Crystal, Space group, Method, Result
Ru2SiTi, "Fm-3m, #225", GGA-PBE, unit cell volume 215.7 Å³; number of atoms in the cell 16; volume per atom 13.48 Å³
Ge3P4SiTl4, "Cm, #8", HSE, unit cell volume 612.0 Å³; number of formula units Z 2; volume per atom 25.50 Å³
Y4RuRh, C2/c, r²SCAN, unit cell volume (Z = 4) 604.6 Å³; volume per atom 25.19 Å³
Ru3Sn2Si, Cmmm, MS0, unit cell volume 180.0 Å³; number of formula units Z 2
Pt2Si2Zn, "C2/m, #12", r²SCAN, unit cell volume (10 atoms) 160.6 Å³; volume per atom 16.06 Å³
V3W5, "Im-3m, #229", r²SCAN, unit cell volume 238.1 Å³; number of formula units Z 2; volume per atom 14.88 Å³
C4OsSc3, "Immm, #71", GGA-PBEsol, unit cell volume 180.3 Å³; number of atoms in the cell 16
AlP3Sc2, "P-6m2, #187", GGA-PBEsol, unit cell volume (Z = 1) 106.9 Å³
Sr2ScRuO6, P21/c, r2SCAN+rVV10, unit cell volume 251.2 Å³; number of formula units Z 2; volume per atom 12.56 Å³
CdSnTe2, P4mm, rev-vdW-DF2, unit cell volume 125.4 Å³; number of formula units Z 1; volume per atom 31.35 Å³
ordered In0.75Ga0.25As0.5Sb0.5, "Fmm2, #42", PET-MAD-S 1.6 (machine-learned potential), unit cell volume (32 atoms) 960.5 Å³
In2GaAlO6, R-3, GGA-PBEsol, unit cell volume (hexagonal axes) 316.0 Å³; number of formula units Z 3; volume per atom 10.53 Å³
Tm4Nb2O11, P-1, GGA-PBE, unit cell volume 208.8 Å³; number of atoms in the cell 17; volume per atom 12.28 Å³
AuO2Rb3, "R-3c, #167", MACE-MPA-0+D3(BJ) (machine-learned potential), unit cell volume (hexagonal axes) 899.0 Å³; number of formula units Z 6; volume per atom 24.97 Å³
LuPd3, Pm-3m, PET-MAD-S 1.6 (machine-learned potential), unit cell volume (4 atoms) 66.52 Å³
Au, P6/mmm, GGA-PBEsol, unit cell volume 18.59 Å³; number of atoms in the cell 1
Hf8Ni4AsP3, Cm, HSE, unit cell volume (32 atoms) 523.6 Å³
ordered Ge0.2Si0.8, "I-4m2, #119", r²SCAN, unit cell volume (20 atoms) 411.5 Å³
AgHgRbSe2, "I-4m2, #119", GGA-PBEsol, unit cell volume 265.1 Å³; number of atoms in the cell 10
IrLa, "R-3m, #166", PET-OMat-S (machine-learned potential), "unit cell volume (hexagonal axes, 12 atoms) 377.7 Å³"
Ba3O9Y4, "R3, #146", GGA-PBEsol, "unit cell volume (hexagonal axes, 48 atoms) 800.9 Å³; volume per atom 16.69 Å³"
CNZr2, "Pm, #6", PET-MAD-S 1.6 (machine-learned potential), unit cell volume 200.7 Å³; number of formula units Z 4; volume per atom 12.54 Å³
Zn3S2Se, P63mc, Stillinger-Weber (force field), unit cell volume 250.5 Å³; number of formula units Z 2; volume per atom 20.87 Å³
CuNa2Sb, "Cmcm, #63", r2SCAN+rVV10, unit cell volume (Z = 4) 382.9 Å³; volume per atom 23.93 Å³
beta-MgMoO4, -, r2SCAN+rVV10, unit cell volume 635.0 Å³; number of formula units Z 8
C4NbSi3, "Cm, #8", MACE-MPA-0 (machine-learned potential), unit cell volume 184.1 Å³; number of formula units Z 2; volume per atom 11.51 Å³
ScAlO3, I4/mcm, GGA-PBE, unit cell volume (Z = 4) 192.2 Å³; volume per atom 9.610 Å³
tetragonal C2Sr, "I4/mmm, #139", r2SCAN+D3(BJ), unit cell volume (6 atoms) 112.7 Å³; volume per atom 18.78 Å³
NbO6PbTi2, "R32, #155", GGA-PBE, unit cell volume (hexagonal axes) 359.8 Å³; number of formula units Z 3
NbS2Se2Sn, "P-1, #2", r2SCAN+D3(BJ), unit cell volume 141.2 Å³; number of atoms in the cell 6
ScAu2Sn, Fm-3m, r²SCAN, unit cell volume 313.8 Å³; number of atoms in the cell 16
Cr2InNb3, "P-1, #2", r²SCAN, unit cell volume (72 atoms) 1225 Å³; volume per atom 17.01 Å³